Simulation summary

ordered PtS0.2Se1.6Te0.2 (P3m1, #156); LDA; DOS near EF (about ±0.4 eV): 0.295 states/eV per atom
Ti4CuTe8 (F-43m, #216); mBEEF; DOS near EF (about ±0.4 eV): 0.648 states/eV per atom